DFT results

Within DFT-r2SCAN, the Sc-Ti-Nb compound ScTi<sub>2</sub>Nb (#123) (remark: metallic, and in good metals electrons carry most of the heat) is found to have a B/G of 3.05, a speed of sound (longitudinal) of 5.07 km s⁻¹, a shear-wave speed c<sub>s</sub> of 2.42 km s⁻¹, an average speed of sound of 2.73 km s⁻¹, a Debye temperature T<sub>D</sub> of 302 K and a κ<sub>L</sub>,min of 0.76 W/(m·K).

Sc4Co3Ru (P4/mmm) was studied in DFT-r2SCAN (remark: metallic, and in good metals electrons carry most of the heat), where its B/G equals 1.61, its speed of sound (longitudinal) equals 5.67 km s⁻¹, its shear-wave speed c<sub>s</sub> equals 3.31 km s⁻¹, its average speed of sound equals 3.67 km s⁻¹, its Debye temperature T<sub>D</sub> equals 435 K and its κ<sub>L</sub>,min equals 1.1 W/(m·K).

YMn₄Ga₄Al₄ (I4/mmm) was studied in DFT-r2SCAN (remark: metallic, and in good metals electrons carry most of the heat), where its B/G equals 1.17, its speed of sound (longitudinal) equals 5.53 km s⁻¹, its shear-wave speed c<sub>s</sub> equals 3.49 km s⁻¹, its average speed of sound equals 3.84 km s⁻¹, its Debye temperature T<sub>D</sub> equals 458 K and its κ<sub>L</sub>,min equals 1.1 W/(m·K).

Within DFT-r2SCAN, molybdenum iron phosphide (MoFe<sub>2</sub>P<sub>12</sub>) (#60) is found to have a B/G of 1.18, a speed of sound (longitudinal) of 8.61 km s⁻¹, a shear-wave speed c<sub>s</sub> of 5.44 km s⁻¹, an average speed of sound of 5.98 km s⁻¹, a Debye temperature T<sub>D</sub> of 732 K and a κ<sub>L</sub>,min of 1.8 W/(m·K).

Within r2SCAN+U, aluminum vanadium oxide (AlVO<sub>3</sub>) (#1) is found to have a B/G of 1.84, a speed of sound (longitudinal) of 8.41 km s⁻¹, a shear-wave speed c<sub>s</sub> of 4.72 km s⁻¹, an average speed of sound of 5.25 km s⁻¹, a Debye temperature T<sub>D</sub> of 719 K and a κ<sub>L</sub>,min of 2.1 W/(m·K).

Within DFT-r2SCAN, RbLaTa2O7 (P4/mmm) is found to have a B/G of 2.73, a speed of sound (longitudinal) of 4.34 km s⁻¹, a shear-wave speed c<sub>s</sub> of 2.15 km s⁻¹, an average speed of sound of 2.42 km s⁻¹, a Debye temperature T<sub>D</sub> of 290 K and a κ<sub>L</sub>,min of 0.78 W/(m·K).

Ba3Mn2IrO9 (R-3m) was studied in r2SCAN+U, where its B/G equals 1.93, its speed of sound (longitudinal) equals 5.11 km s⁻¹, its shear-wave speed c<sub>s</sub> equals 2.83 km s⁻¹, its average speed of sound equals 3.16 km s⁻¹, its Debye temperature T<sub>D</sub> equals 395 K and its κ<sub>L</sub>,min equals 1.1 W/(m·K).

Within DFT-r2SCAN, the Ti-Mo-Co compound Ti<sub>6</sub>MoCo<sub>5</sub> (#71) (remark: metallic, and in good metals electrons carry most of the heat) is found to have a B/G of 1.84, a speed of sound (longitudinal) of 6.34 km s⁻¹, a shear-wave speed c<sub>s</sub> of 3.56 km s⁻¹, an average speed of sound of 3.96 km s⁻¹, a Debye temperature T<sub>D</sub> of 493 K and a κ<sub>L</sub>,min of 1.3 W/(m·K).

Within DFT-r2SCAN, samarium cobalt germanide (SmCoGe<sub>2</sub>) (#63) (remark: metallic, and in good metals electrons carry most of the heat) is found to have a B/G of 2.17, a speed of sound (longitudinal) of 4.73 km s⁻¹, a shear-wave speed c<sub>s</sub> of 2.53 km s⁻¹, an average speed of sound of 2.82 km s⁻¹, a Debye temperature T<sub>D</sub> of 321 K and a κ<sub>L</sub>,min of 0.79 W/(m·K).

ordered AgIn<sub>0.5</sub>Al<sub>0.5</sub>Se<sub>2</sub> (#82) was studied in r2SCAN+rVV10, where its B/G equals 4.17, its speed of sound (longitudinal) equals 3.73 km s⁻¹, its shear-wave speed c<sub>s</sub> equals 1.59 km s⁻¹, its average speed of sound equals 1.80 km s⁻¹, its Debye temperature T<sub>D</sub> equals 181 K and its κ<sub>L</sub>,min equals 0.44 W/(m·K).

Sr2Zn2SnSi (P-6m2) was studied in DFT-r2SCAN (remark: metallic, and in good metals electrons carry most of the heat), where its B/G equals 1.38, its speed of sound (longitudinal) equals 4.45 km s⁻¹, its shear-wave speed c<sub>s</sub> equals 2.70 km s⁻¹, its average speed of sound equals 2.99 km s⁻¹, its Debye temperature T<sub>D</sub> equals 300 K and its κ<sub>L</sub>,min equals 0.62 W/(m·K).

Within DFT-r2SCAN, La3Re2O10 (C2/m) is found to have a B/G of 2.32, a speed of sound (longitudinal) of 5.15 km s⁻¹, a shear-wave speed c<sub>s</sub> of 2.70 km s⁻¹, an average speed of sound of 3.02 km s⁻¹, a Debye temperature T<sub>D</sub> of 379 K and a κ<sub>L</sub>,min of 1.0 W/(m·K).

Sc<sub>4</sub>GeTe<sub>2</sub>Se (#10) was studied in DFT-r2SCAN (remark: metallic, and in good metals electrons carry most of the heat), where its B/G equals 1.54, its speed of sound (longitudinal) equals 5.12 km s⁻¹, its shear-wave speed c<sub>s</sub> equals 3.02 km s⁻¹, its average speed of sound equals 3.34 km s⁻¹, its Debye temperature T<sub>D</sub> equals 350 K and its κ<sub>L</sub>,min equals 0.77 W/(m·K).

Within DFT-r2SCAN, Sc<sub>10</sub>Ge<sub>3</sub>Te<sub>3</sub> (#189) (remark: metallic, and in good metals electrons carry most of the heat) is found to have a B/G of 1.62, a speed of sound (longitudinal) of 5.40 km s⁻¹, a shear-wave speed c<sub>s</sub> of 3.14 km s⁻¹, an average speed of sound of 3.48 km s⁻¹, a Debye temperature T<sub>D</sub> of 374 K and a κ<sub>L</sub>,min of 0.84 W/(m·K).

Within DFT-r2SCAN, the Sr-Ir-Ga-Sn compound Sr<sub>2</sub>Ir<sub>4</sub>Ga<sub>3</sub>Sn (#115) (remark: metallic, and in good metals electrons carry most of the heat) is found to have a B/G of 3.04, a speed of sound (longitudinal) of 4.02 km s⁻¹, a shear-wave speed c<sub>s</sub> of 1.92 km s⁻¹, an average speed of sound of 2.16 km s⁻¹, a Debye temperature T<sub>D</sub> of 238 K and a κ<sub>L</sub>,min of 0.60 W/(m·K).

the Ni-Ru-Al compound NiRu<sub>5</sub>Al<sub>6</sub> (#71) was studied in DFT-r2SCAN (remark: metallic, and in good metals electrons carry most of the heat), where its B/G equals 1.86, its speed of sound (longitudinal) equals 6.87 km s⁻¹, its shear-wave speed c<sub>s</sub> equals 3.85 km s⁻¹, its average speed of sound equals 4.28 km s⁻¹, its Debye temperature T<sub>D</sub> equals 541 K and its κ<sub>L</sub>,min equals 1.5 W/(m·K).